F12 Li2 Mn3 V2 [P312, no. 149]
functional: GGA-PBE
unit cell volume (Z = 1): 233.3 Å³

As3 Bi1 Ga4 [P-43m, no. 215]
functional: MACE-MPA-0 (machine-learned potential)
unit cell volume (Z = 1): 208.5 Å³

MgZrNi2Bi2 [I-42d]
functional: r²SCAN
unit cell volume: 480.7 Å³
number of formula units Z: 4

Bi2 Np1 Te6 Tl3 [C2/m, no. 12]
functional: r2SCAN+rVV10
unit cell volume (24 atoms): 844.3 Å³

In1 S1 Sc1 Se1 [R3m, no. 160]
functional: GGA-PBEsol
unit cell volume (hexagonal axes): 275.8 Å³
number of formula units Z: 3
volume per atom: 22.99 Å³

C1 O4 Si1 [I4_1md, no. 109]
functional: GGA-PBEsol
unit cell volume (24 atoms): 228.1 Å³

Hg3SSeTe [Imm2]
functional: Stillinger-Weber (force field)
unit cell volume: 345.3 Å³
number of atoms in the cell: 12
volume per atom: 28.77 Å³

Ga2 Li2 S1 Se1 Te2 [P1, no. 1]
functional: LDA
unit cell volume: 194.0 Å³
number of formula units Z: 1

zinc antimonate (ZnSb2O6) [P-31m, no. 162]
functional: HSE
unit cell volume: 105.2 Å³
number of atoms in the cell: 9

SbAs [P21/m]
functional: MACE-MPA-0 (machine-learned potential)
remark: doubtful: it relaxed to a cell whose proportions differ from the given one's by over 8%
unit cell volume (Z = 2): 112.7 Å³

F6 Ni1 Zr1 [R-3, no. 148]
functional: r2SCAN+rVV10
unit cell volume (hexagonal axes): 315.1 Å³
number of formula units Z: 3

NaSc2Ti2O4 [P-3m1]
functional: r²SCAN
unit cell volume: 106.6 Å³
number of formula units Z: 1
volume per atom: 11.84 Å³